Task: estimate the r2SCAN+rVV10 shifted to the HSE06 gap result for the cesium potassium rhodium chloride CsKRhCl6 (P312, trigonal).
Answer: calculated onset above band gap 0.05 eV, onset of direct absorption at 10 per μm 2.27 eV, direct absorption at 589 nm 0.82 per μm and efficiency of an ideal solar cell 0.5 μm thick by direct absorption 21.0 %